[r2SCAN+rVV10] AsCl₇ in P2₁/m: net moment per formula unit = 0.00 μB